Sc2BGe2 [I4/mmm]
functional: WC
conventional cell volume (Z = 2): 181.6 Å³
volume per atom: 18.16 Å³

SnCuSr [P63/mmc, #194]
functional: DFT (r2SCAN)
conventional cell volume: 163.5 Å³
number of atoms in the cell: 6

BaN6 [C2/m, #12]
functional: hybrid DFT (HSE06)
conventional cell volume: 255.6 Å³
number of atoms in the cell: 14

beta-NiAl
functional: DFT (PBEsol)
conventional cell volume: 23.45 Å³
number of atoms in the cell: 2

Mg3Sr3N4 [P2/m, #10]
functional: DFT (PBEsol)
conventional cell volume: 182.1 Å³
number of formula units Z: 1

Ga4In6AsP5Sb4 [C2, #5]
functional: GAM
conventional cell volume: 1152 Å³
number of formula units Z: 2

AlInN2 [Cm, #8]
functional: SevenNet-0 (machine-learned potential)
conventional cell volume: 210.9 Å³
number of atoms in the cell: 16
volume per atom: 13.18 Å³

Cd2SeTe [R3m, #160]
functional: DFT-LDA
conventional cell volume (hexagonal axes): 362.9 Å³
number of atoms in the cell: 12

C2HgN2S2 [Cmce]
functional: r²SCAN+D3(BJ)
conventional cell volume (28 atoms): 532.9 Å³

AlIrTaLi [F-43m, #216]
functional: hybrid DFT (HSE06)
conventional cell volume (Z = 4): 228.1 Å³
volume per atom: 14.25 Å³

K4Rb2O3 [I4/mmm, #139]
functional: DFT (r2SCAN)
conventional cell volume: 412.0 Å³
number of atoms in the cell: 18

TlHgCl3 [Pnma]
functional: HSEsol
conventional cell volume: 552.6 Å³
number of atoms in the cell: 20

NiSrP [Cmce, #64]
functional: DFT (r2SCAN)
conventional cell volume: 491.0 Å³
number of formula units Z: 8

Al3Fe3Mn2 [C2/m, #12]
functional: DFT (r2SCAN)
conventional cell volume: 202.9 Å³
number of formula units Z: 2

Al2NiPt [Fm-3m, #225]
functional: MS-PBEl
conventional cell volume: 211.0 Å³
number of atoms in the cell: 16
volume per atom: 13.19 Å³

AlAg2 [Cm, #8]
functional: r²SCAN+D4
conventional cell volume: 196.6 Å³
number of atoms in the cell: 12
volume per atom: 16.39 Å³

CuAlS2 [R-3m]
functional: PET-OMAD-S (machine-learned potential)
conventional cell volume (hexagonal axes, 12 atoms): 218.5 Å³

BiNaS2 [R-3m, #166]
functional: DFT-LDA
conventional cell volume (hexagonal axes, 12 atoms): 275.7 Å³

InGaPBi [P3m1, #156]
functional: DFT (PBEsol)
conventional cell volume: 112.5 Å³
number of atoms in the cell: 4

Ti2SSe3 [P3m1, #156]
functional: GFN1-xTB (tight binding)
remark: doubtful: it relaxed to a cell whose proportions differ from the given one's by over 8%
conventional cell volume: 112.3 Å³
number of formula units Z: 1

KRb3N4F2 [Cm, #8]
functional: PET-MAD-S 1.6 (machine-learned potential)
conventional cell volume: 413.3 Å³
number of formula units Z: 2

NaZn4P3 [R-3m]
functional: hybrid DFT (HSE06)
conventional cell volume (hexagonal axes): 451.4 Å³
number of atoms in the cell: 24

MgSnSiGeN4 [Cm, #8]
functional: DFT (r2SCAN)
conventional cell volume: 202.3 Å³
number of atoms in the cell: 16

BiI3 [P-31m, #162]
functional: rev-vdW-DF2
conventional cell volume: 352.2 Å³
number of formula units Z: 2
volume per atom: 44.02 Å³

Pt3HfLa2Ge4 [P-4m2, #115]
functional: DFT (r2SCAN)
conventional cell volume: 202.4 Å³
number of formula units Z: 1
volume per atom: 20.24 Å³

cubic perovskite ZrSrO3
functional: DFT (r2SCAN)
conventional cell volume (Z = 1): 71.35 Å³

SrBaAs2 [P212121, #19]
functional: DFT (PBE)
conventional cell volume: 565.8 Å³
number of atoms in the cell: 16

Be2SrSiO5 [P31c, #159]
functional: DFT (r2SCAN)
conventional cell volume: 174.6 Å³
number of atoms in the cell: 18

AgIrTeO6 [P-31c]
functional: DFT (r2SCAN)
conventional cell volume (18 atoms): 231.8 Å³

VNa3S4 [P-421c, #114]
functional: r²SCAN+rVV10
conventional cell volume: 341.9 Å³
number of formula units Z: 2

HgPb5Se6 [C2/m, #12]
functional: DFT-LDA
conventional cell volume: 630.7 Å³
number of atoms in the cell: 24

RhSb [Pnma, #62]
functional: DFT (r2SCAN)
conventional cell volume (8 atoms): 149.0 Å³